Simulation summary

Q: What does r²SCAN give for DyCoAl₄Si₂ (dysprosium cobalt aluminum silicide) [P4/mmm, tetragonal]?
A: The volume of the conventional unit cell (Z = 1) is 132.4 Å³ and the volume per atom is 16.55 Å³.

Q: What does PET-MAD-S 1.6 (machine-learned potential) give for AsCs₄I [Imma, orthorhombic]?
A: The volume of the conventional unit cell (Z = 8) is 2810 Å³ and the volume per atom is 58.55 Å³.

Task: estimate the r²SCAN result for ZnTiSiO5 [Cc].
Answer: volume of the conventional unit cell (Z = 4) 375.4 Å³

Task: estimate the r²SCAN result for YSc₄N₅ (yttrium scandium nitride) [I4/m, tetragonal].
Answer: volume of the conventional unit cell 242.8 Å³ and number of formula units Z 2

Task: estimate the r²SCAN result for Ti2VB2C2 [R3m].
Answer: volume of the conventional unit cell (hexagonal axes, 21 atoms) 191.1 Å³

Task: estimate the r²SCAN result for SrNiP (strontium nickel phosphide) [P6̄m2, hexagonal].
Answer: volume of the conventional unit cell (Z = 1) 59.49 Å³

Q: What does SevenNet-0 (machine-learned potential) give for PbSrSn₂O₆ (lead strontium tin oxide) [P4/mmm, tetragonal]?
A: The volume of the conventional unit cell is 139.6 Å³ and the number of atoms in the cell is 10.

Task: estimate the vdW-DF3-opt1 result for diindium selenide [P3̄m1, trigonal].
Answer: volume of the conventional unit cell (3 atoms) 80.95 Å³ and volume per atom 26.98 Å³

Task: estimate the HSE result for Zr₃SnH (zirconium tin hydride) [Pm3̄m, cubic].
Answer: volume of the conventional unit cell (5 atoms) 89.45 Å³

Q: What does r²SCAN give for MgCr₃Te₆ (magnesium chromium telluride) [P3̄1m, trigonal]?
A: The volume of the conventional unit cell (10 atoms) is 254.8 Å³ and the volume per atom is 25.48 Å³.

Task: estimate the GGA-PBEsol result for ZrNb₄CrN₆ (zirconium niobium chromium nitride) [P3m1, trigonal].
Answer: volume of the conventional unit cell 124.1 Å³ and number of formula units Z 1

Q: What does r2SCAN+SOC give for IrIn₆ intermetallic [P4/mmm, tetragonal]?
A: The volume of the conventional unit cell is 168.4 Å³ and the number of atoms in the cell is 7.

Q: What does r²SCAN give for Hf₃ZrN₂ (hafnium zirconium nitride) [Pm, monoclinic]?
A: The volume of the conventional unit cell is 93.12 Å³, the number of formula units Z is 1 and the volume per atom is 15.52 Å³.

Task: estimate the PET-OMat-S (machine-learned potential) result for CrIr₃Si₄ (chromium iridium silicide) [R3, rhombohedral].
Answer: volume of the conventional unit cell (hexagonal axes) 326.8 Å³ and number of atoms in the cell 24

Task: estimate the r2SCAN+U result for potassium chromite [P6₃/mmc, hexagonal].
Answer: volume of the conventional unit cell 95.84 Å³, number of atoms in the cell 8 and volume per atom 11.98 Å³

Q: What does r2SCAN+rVV10 give for SrCoB (strontium cobalt boride) [P4/nmm, tetragonal]?
A: The volume of the conventional unit cell is 115.0 Å³ and the number of atoms in the cell is 6.